Crystal; Space group; Case; Functional; Remark; Result
HfZrO4; Pc; Ga on Hf's site next to Si on Hf's site, an ordered alloy; r²SCAN; -; acceptor level (0/-1) above E_v 0.47 eV
Ba4B2ON4; No. 64; Co_Ba, 8f site at (0, 0.19, 0.31); r²SCAN with HSE06 band edges; -; "double acceptor level (-1/-2) above E_v 3.12 eV; double acceptor level (-1/-2) below E_c 0.88 eV; triple acceptor level (-2/-3) above E_v 3.95 eV"
Y3BiO7; P-1; N on O's site, site 2i at 0.3 0.07 0.51; r²SCAN with HSE06 band edges; -; "transition level (+3/+1) above E_v 1.19 eV; transition level (+3/+1) below E_c 1.86 eV"
clinoenstatite (magnesium metasilicate); No. 14; Si_Mg, crystallographic site 4e, x/a = 0.24, y/b = 0.01, z/c = 0.46; HSE06; further charges may be stable; "double donor level (+2/+1) above E_v 4.09 eV; double donor level (+2/+1) below E_c 2.65 eV; donor level (+1/0) above E_v 4.42 eV; donor level (+1/0) below E_c 2.31 eV"
AlAuSe2; No. 72; V_Al; HSE06; -; "acceptor level (0/-1) above E_v 0.07 eV; acceptor level (0/-1) below E_c 1.97 eV; double acceptor level (-1/-2) above E_v 0.90 eV; double acceptor level (-1/-2) below E_c 1.13 eV; triple acceptor level (-2/-3) above E_v 1.04 eV; triple acceptor level (-2/-3) below E_c 1.00 eV"
delafossite CuLaO2; -; Mg_Cu; HSE06; -; "donor level (+1/0) above E_v 2.62 eV; donor level (+1/0) below E_c 1.25 eV; acceptor level (0/-1) above E_v 2.91 eV; acceptor level (0/-1) below E_c 0.96 eV"
K3SeO4F; No. 140; Cl_O; r²SCAN with HSE06 band edges; -; "donor level (+1/0) above E_v 2.77 eV; donor level (+1/0) below E_c 3.44 eV; acceptor level (0/-1) above E_v 3.41 eV; acceptor level (0/-1) below E_c 2.80 eV"
AlZn2O2N; No. 36; V_Zn; HSE06; further charges may be stable; "transition level (+2/0) above E_v 0.30 eV; transition level (+2/0) below E_c 3.01 eV; acceptor level (0/-1) above E_v 0.81 eV; acceptor level (0/-1) below E_c 2.50 eV; double acceptor level (-1/-2) above E_v 2.67 eV; double acceptor level (-1/-2) below E_c 0.64 eV"
amorphous Al3O3N; -; Cl on O's site, mean over sites; HSE06; "this method failed its lab check in oxides; a learned potential made the glass; the carrier often lies away from the defect"; "donor level (+1/0) above E_v 4.39 eV; donor level (+1/0) below E_c 0.18 eV; acceptor level (0/-1) above E_v 4.11 eV; acceptor level (0/-1) below E_c 0.46 eV; transition level (+1/-1) above E_v 4.25 eV; transition level (+1/-1) below E_c 0.32 eV"
Be2Si2As3P; No. 5; V_Si; r²SCAN with HSE06 band edges; further charges may be stable; "donor level (+1/0) above E_v 0.62 eV; donor level (+1/0) below E_c 0.98 eV; transition level (0/-2) above E_v 1.42 eV; transition level (0/-2) below E_c 0.19 eV"
yttrium(III) telluride (Y2Te3); No. 166; Sb_Te, 3a site at (0, 0, 0); r²SCAN+rVV10 with HSE06 band edges; -; "acceptor level (0/-1) above E_v 0.05 eV; acceptor level (0/-1) below E_c 1.46 eV"
cubic Y2O3; Ia-3; Si on Y's site next to interstitial H; HSE06; Si_Y–H_i(-2) has rearranged away from the named sites; "transition level (0/-2) above E_v 4.88 eV; transition level (0/-2) below E_c 0.78 eV"